DFT results

compound & symmetry & method & result \\
\hline
Cs2TaBr6 & No. 225 & HSE & volume of the unit cell (36 atoms) 1328 Å³; volume per atom 36.90 Å³ \\
La6ZnIn5 & Cmmm & GGA-PBEsol & cell volume V 693.9 Å³; number of atoms in the cell 24; volume per atom 28.91 Å³ \\
Cs4NaBi2 & No. 166 & r²SCAN+rVV10 & unit cell volume (hexagonal axes, Z = 6) 2082 Å³ \\
TaVTc2 & No. 225 & r²SCAN & unit cell volume (Z = 4) 237.1 Å³; volume per atom 14.82 Å³ \\
KNa2Ni3O6 & No. 8 & r²SCAN+U & cell volume V (24 atoms) 251.0 Å³ \\
CsScS2O8 & No. 164 & r²SCAN & unit cell volume (12 atoms) 205.5 Å³ \\
Co2Ir3NiAl6 & No. 6 & GGA-PBEsol & cell volume (Z = 1) 149.9 Å³ \\
In5GaN6 & No. 8 & GGA-PBE & cell volume V (Z = 2) 367.9 Å³ \\